Calculated properties

Crystal & Symmetry & System & Theory & Largest spin moment on one atom [μB] \\
\hline
BaLaFeTaO6 & Cm, #8 & at the lattice parameters of BaLaFeBiO6 & r2SCAN & 3.659 \\